Simulation summary

crystal	symmetry	case	theory	remark	result
Ni5Co	No. 65	-	r²SCAN	-	ħω_p 6.63 eV; rms band velocity at the Fermi level 4.38 ×10⁵ m/s; bulk resistivity × electron mean free path 6.83 ×10⁻¹⁶ Ω m²; lowest plasma frequency ωp 6.52 eV; Drude plasma energy (maximum over directions) 6.75 eV; resistivity × MFP along the best axis 6.00 ×10⁻¹⁶ Ω m²
SrTcO4F	C2/m	-	r2SCAN shifted to the HSE06 gap	-	refractive index along the b axis at 589 nm 1.79; n (λ = 589 nm, E at 3° to a) 1.82; refractive index (589 nm, nearly ⊥ ab plane) 1.84
Nb2PdAl3	P63/mmc	-	r²SCAN	-	ΔHf -0.64 eV per atom
InZn2Au5	No. 65	-	r²SCAN	-	volume-specific absorption cross-section σ_abs/V of a small sphere in H₂O (400–700 nm) 16 μm²/μm³; volume-specific absorption cross-section σ_abs/V of a small sphere in H₂O (700–1350 nm) 2.7 μm²/μm³
Pt7Ni2	P-31m	-	MEAM (force field)	-	atomic volume 14.2 Å^3/atom
bismuthyl fluoride	No. 62	for T = 300 K	r2SCAN+rVV10	-	median mean free path of heat-carrying phonons 3.7 nm; median group velocity of heat-carrying phonons 1.8 km s⁻¹; median relaxation time of heat-carrying phonons 2.7 ps
lithium scandium oxide	No. 166	(0001) surface plane	r²SCAN	may be polar	surface formation energy 2.85 J m⁻²
SnGaBa2Se5	No. 36	-	r2SCAN+rVV10	-	ħω_p 1.57 eV; rms band velocity at the Fermi level 2.99 ×10⁵ m/s; bulk resistivity × electron mean free path 65.4 ×10⁻¹⁶ Ω m²; lowest plasma frequency ωp 1.00 eV; Drude plasma energy (maximum over directions) 1.96 eV; resistivity × MFP along the best axis 52.3 ×10⁻¹⁶ Ω m²
CuBa2TeO6	No. 2	-	r2SCAN and HSE06	-	high-frequency dielectric constant ε∞ 3.92; phonon contribution to the static permittivity 11.7; n 1.98; double refraction 0.087; optical reflectivity at photon energies below Eg 0.108; electronic polarisability 16.7 Å³ per formula unit
Hg3Mg2S4Te	No. 160	-	MACE-MPA-0 (machine-learned potential)	-	lowest ω_opt(Γ) (< 0 if imaginary) 20.72 cm⁻¹
Mn3PdPt2	No. 156	-	GGA-PBEsol	not the ground state	magnetic moment 1.61 μ_B/atom
La5NdAl6O18	P321	-	Slack's formula on r2SCAN's elastic constants	-	Slack-model lattice thermal conductivity κL at room temperature 10.2 W/mK
C20H6F8N6O6	No. 2	-	r2SCAN+rVV10	-	first-order pressure coefficient of the electronic gap -133 meV/GPa; calculated band gap volume deformation potential 1.67 eV; calculated direct-gap volume deformation potential aV 1.67 eV; bulk modulus 12.5 GPa
double perovskite ReNiSr2O6	-	(101) surface plane, terminated by half a plane of Ni over O	r²SCAN	-	surface formation energy 0.90 J m⁻²
Zn4S3Se	No. 115	-	r²SCAN	-	atomic volume 20.2 Å^3/atom
Mo2SiSe2S4	Pc	-	G0W0 with spin-orbit coupling	-	calculated energy band gap 2.00 eV